Calculated properties

cesium monoxide in Fd-3m by DFT-PBE → net magnetic moment per f.u. 0.00 Bohr magnetons
CsCl-type LaAg in Pm-3m by DFT-r2SCAN → net magnetic moment per f.u. 0.00 Bohr magnetons
BaCo2O8P2 in P-3 by DFT-r2SCAN → net magnetic moment per f.u. 0.00 Bohr magnetons
Y-Ni-Sn compound YNiSn3 in I4/mmm by DFT-r2SCAN → net magnetic moment per f.u. 0.00 Bohr magnetons
Al20Cu4S31Te in P1 by r2SCAN+rVV10 → net magnetic moment per f.u. 0.00 Bohr magnetons
Tc5Pt3B in Cm by DFT-r2SCAN → net magnetic moment per f.u. 0.00 Bohr magnetons
Al2As2Br2GaLi3Te2 in P-4m2 by r2SCAN+rVV10 → net magnetic moment per f.u. 0.00 Bohr magnetons
gallium vanadium oxide Ga4V2O9 in C2/m by DFT-HSE06 → net magnetic moment per f.u. 0.00 Bohr magnetons
NdSn4Sb4 in P3m1 by DFT-PBEsol (remark: 4f moments left out) → net magnetic moment per f.u. 0.00 Bohr magnetons
B4CrNO6 in P6_3mc by r2SCAN+U → net magnetic moment per f.u. 0.00 Bohr magnetons
LuPaO4 in I41/amd by DFT-r2SCAN → net magnetic moment per f.u. 0.00 Bohr magnetons
CoRu in P4/nmm by DFT-PBEsol (remark: another spin order may be lower) → net magnetic moment per f.u. 1.20 Bohr magnetons